According to r2SCAN meta-GGA, TaCuSi2 [P4/nmm] has a unit cell volume of 111.0 Å³, a number of formula units Z of 2 and a volume per atom of 13.87 Å³.

At the DFT (PBEsol) level, Rb4HCl3 [Imma] shows a unit cell volume (Z = 4) of 1064 Å³.

At the rev-vdW-DF2 level, monoclinic ZnHgSe₂ (zinc mercury selenide) [No. 11] shows a unit cell volume of 209.6 Å³, a number of formula units Z of 2 and a volume per atom of 26.19 Å³.

At the DFT (PBE) level, cubic VNiSi (vanadium nickel silicide) [No. 216] shows a cell volume (Z = 4) of 165.4 Å³.

According to DFT (PBEsol), Ni3S2 [R32] has a unit cell volume (hexagonal axes) of 192.7 Å³ and a number of atoms in the cell of 15.

At the DFT (PBEsol) level, orthorhombic CdSr₂MnO₅ (cadmium strontium manganese oxide) [No. 71] (remark: not the ground state) shows a cell volume of 239.2 Å³ and a number of formula units Z of 2.

According to r2SCAN+D3(BJ), cubic SnF₄ (tin tetrafluoride) [No. 217] (remark: doubtful: two programs disagree under rev-vdW-DF2) has a volume of the unit cell of 127.2 Å³ and a number of atoms in the cell of 10.

According to DFT (PBE), Ga3AlN2As2 [P3m1] has a volume of the unit cell of 135.8 Å³ and a number of atoms in the cell of 8.

According to r2SCAN meta-GGA, NaCrSnS4 [Pm] has a volume of the unit cell of 154.9 Å³, a number of formula units Z of 1 and a volume per atom of 22.13 Å³.

According to r2SCAN meta-GGA, V3Mo4 [R-3] has a volume of the unit cell (hexagonal axes) of 608.6 Å³, a number of formula units Z of 6 and a volume per atom of 14.49 Å³.

According to WC, monteponite (cadmium(II) oxide) has a unit cell volume (8 atoms) of 103.4 Å³.

According to r2SCAN+rVV10, triclinic Ta₂Hg₃O₂F₈ [No. 2] has a unit cell volume of 243.5 Å³, a number of atoms in the cell of 15 and a volume per atom of 16.23 Å³.

According to SevenNet-l3i5 (machine-learned potential), tetragonal Ag₉InSnSb (silver indium tin antimonide) [No. 99] has a cell volume of 234.6 Å³ and a number of formula units Z of 1.

According to DFT (PBE), monoclinic IrCoGe₂ (iridium cobalt germanide) [No. 4] has a cell volume V (Z = 2) of 114.0 Å³.

At the r2SCAN meta-GGA level, BaSc2Zr2C3 [P21/m] shows a volume of the conventional unit cell (32 atoms) of 720.6 Å³ and a volume per atom of 22.52 Å³.

At the MACE-MPA-0 (machine-learned potential) level, RuIrGeV [P4mm] shows a cell volume V (4 atoms) of 55.39 Å³.

According to PBE+U, MnCr2VO8 [C2/m] has a unit cell volume of 589.9 Å³ and a number of formula units Z of 4.

According to DFT-LDA, trigonal CdAs₂O₆ (cadmium metaarsenate) [No. 162] has a unit cell volume of 98.26 Å³, a number of formula units Z of 1 and a volume per atom of 10.92 Å³.

According to PET-OMAD-S (machine-learned potential), monoclinic MoP₂ (molybdenum diphosphide) [No. 12] has a cell volume V (Z = 4) of 171.8 Å³.

According to HSE06+D3, monoclinic C₁₄H₁₈Au₂Cl₄N₂ [No. 12] has a volume of the unit cell of 916.6 Å³ and a number of formula units Z of 2.

According to r2SCAN meta-GGA, Sc2NS [P63/mmc] has a cell volume V of 114.8 Å³, a number of atoms in the cell of 8 and a volume per atom of 14.35 Å³.

At the HSE06 hybrid DFT level, rhombohedral Al₃InN₂Sb₂ [No. 160] shows a conventional cell volume (hexagonal axes) of 480.6 Å³ and a number of formula units Z of 3.

According to r2SCAN+D4, wurtzite cadmium sulphide [No. 186] has a conventional cell volume of 100.4 Å³ and a number of atoms in the cell of 4.

At the r2SCAN meta-GGA level, MnSi [P4/mmm] shows a unit cell volume (2 atoms) of 22.24 Å³.

At the DFT (PBEsol) level, orthorhombic intermetallic LaSn₂ [No. 65] shows a conventional cell volume (Z = 4) of 333.3 Å³.

According to r2SCAN meta-GGA, cubic intermetallic ZnZrRuRh [No. 216] has a unit cell volume (Z = 4) of 245.0 Å³.

According to r2SCAN meta-GGA, triclinic PbSnSi₃Ge₅ [No. 1] has a unit cell volume (10 atoms) of 243.2 Å³.

At the PET-OMAD-S+D3(BJ) (machine-learned potential) level, monoclinic NbScLaNaO₆ [No. 12] shows a unit cell volume of 497.6 Å³ and a number of atoms in the cell of 40.

At the DFT (PBEsol) level, B1 gallium(III) arsenide shows a unit cell volume (Z = 4) of 149.1 Å³ and a volume per atom of 18.64 Å³.

According to DFT (PBEsol), tetragonal intermetallic Au₄Ag₄Sn [No. 139] has a cell volume (18 atoms) of 314.0 Å³.

At the WC level, rhombohedral Cd₃Ba₃SbAs₂H₃ [No. 146] shows a cell volume V (hexagonal axes) of 837.8 Å³, a number of atoms in the cell of 36 and a volume per atom of 23.27 Å³.

At the PET-OMAD-S (machine-learned potential) level, orthorhombic InAlN₂ (indium aluminum nitride) [No. 31] shows a cell volume V of 102.0 Å³ and a number of formula units Z of 2.